Calculated properties

Formula & Space group & System & Theory & Result \\
\hline
MnTe6O13 & R-3 & - & r²SCAN with spin–orbit coupling & magnetocrystalline anisotropy coefficient 0.18 MJ/m³; magnetocrystalline energy 0.32 meV per magnetic atom \\
Y2Rh2Si & C2/c & - & DFT-HSE06 & theoretical bandgap 0.00 eV \\
HfNb$_{5}$ & Cmmm & - & DFT-r2SCAN & reflectance at a wavelength of 450 nm 52 %; reflectance at a wavelength of 550 nm 51 %; reflectance at a wavelength of 633 nm 57 %; reflectance at a wavelength of 650 nm 59 % \\
C$_{18}$H$_{12}$N$_{4}$ & P$\bar{1}$ & under 1 GPa pressure & HSE06+D3(BJ) & theoretical bandgap 2.07 eV \\
SrNb$_{5}$Se$_{8}$ & C2/m & - & DFT-r2SCAN & shortest Nb–Se bond length 2.50 Å; shortest Sr–Se bond length 3.20 Å \\
Pd4CuZn8 & Pmm2 & - & DFT-r2SCAN & ΔH$_{f}$ -0.33 eV/atom \\
K$_{8}$Bi$_{2}$Se & Immm & - & r²SCAN with spin–orbit coupling & valence-band spin-splitting energy 0.00 meV; valence-band spin-splitting coefficient α 0.00 eV Å; spin splitting of the conduction band 0.00 meV; spin-splitting coefficient α$_{CB}$ 0.00 eV Å \\
C6H8Cl2N4 & C2/c & - & r²SCAN+rVV10 & convex hull distance ΔE$_{hull}$ 251 meV atom⁻¹; atomization energy per atom 4.51 eV/atom; volumetric mass density 1.59 g/cc \\